Computed values

r2SCAN run on monoclinic Sr2SiS8O28 (space group P21/c, no. 14) finished: effective hole mass parallel to a = 4.3 mₑ
r2SCAN run on AgPbSbS3 (space group P21/c) finished: mh at 19° to the (100) plane normal = 0.53 mₑ, hole effective mass along the b axis = 1.7 mₑ, hole effective mass at 19° from the c axis = 3.5 mₑ
r2SCAN run on hexagonal Ca5P3H (space group P63/mcm, no. 193) finished: in-plane (ab) hole effective mass = 0.38 mₑ, mh* along c = 0.19 mₑ
r²SCAN+rVV10 run on tetragonal UFr2Se4 (space group I4/mmm, no. 139) finished: in-plane (ab) hole effective mass = 0.80 mₑ, mh* along c = 2.9 mₑ
r2SCAN run on orthorhombic V2Pt3S8 (space group Pbam, no. 55) finished: mh* along c = 0.80 mₑ, effective hole mass parallel to a = 1.6 mₑ, hole effective mass along the b axis = 2.3 mₑ
r²SCAN+rVV10 run on C8H14O10 (space group P21/c) finished: hole effective mass along the b axis = 12 mₑ, mh at 6° to the (100) plane normal = 18 mₑ, hole effective mass at 6° from the c axis = 24 mₑ
r²SCAN+rVV10 run on rhombohedral Mg3LaSb3 (space group R-3, no. 148) finished: in-plane (ab) hole effective mass = 0.84 mₑ, mh* along c = 0.18 mₑ
r²SCAN+U run on WMoF6 (space group R-3) finished: in-plane (ab) hole effective mass = 9.4 mₑ, mh* along c = 7.0 mₑ
r2SCAN run on tetragonal Cu2DyGdO2S2 (space group P4mm, no. 99) finished: in-plane (ab) hole effective mass = 0.89 mₑ, mh* along c = 3.8 mₑ
r²SCAN+rVV10 run on triclinic SnCl2F2 (tin dichloride difluoride) (space group P-1, no. 2) finished: hole effective mass along a direction 5° from [110] = 0.84 mₑ, hole effective mass along a direction 2° from [1−10] = 28 mₑ
r²SCAN+U run on trigonal UGaCsBr6 (space group P-31c, no. 163) finished: in-plane (ab) hole effective mass = 3.4 mₑ, mh* along c = 39 mₑ
r2SCAN run on tetragonal Ba2CaCu2HgO6 (Hg-1212) (space group P4/mmm, no. 123) finished: in-plane (ab) hole effective mass = 0.32 mₑ